Simulation summary

| formula | symmetry | method | remark | net moment per formula unit [μB] |
|---|---|---|---|---|
| Hf2InC MAX phase | P63/mmc | r2SCAN | - | 0.00 |
| Ba2Sr3Ge3 | I4cm, no. 108 | r2SCAN | - | 0.00 |
| Hg(IO3)2 | P3 | r2SCAN+rVV10 | - | 0.00 |
| SrFeAsH | P4/nmm | r2SCAN | - | 0.00 |
| SeI3Br2 | Pmm2 | r2SCAN+rVV10 | - | 0.00 |
| Rb4ScU3S8 | R-3m, no. 166 | r2SCAN+rVV10 | - | 0.00 |
| V2RhIr | Amm2, no. 38 | r2SCAN | the magnetic order is undecided | 0.00 |
| Ni5AuPd2 | Cmmm | HISS | another spin order may be lower | 5.25 |